Crystal, Space group, Method, Electron effective mass m_n* (density of states) [m_0], Effective density of states at the conduction band edge at 300 K [per cm³], Energy difference from the first conduction band to the next with the same spin [eV], ΔE from CBM to opposite-spin CBM [eV], Effective hole mass [m_0], Hole density-of-states effective mass [m_0]
trigonal O6SbTiYb, P312, r2SCAN meta-GGA, 9.2, 7e+20, 2.26, 2.26, 9.7, 8.3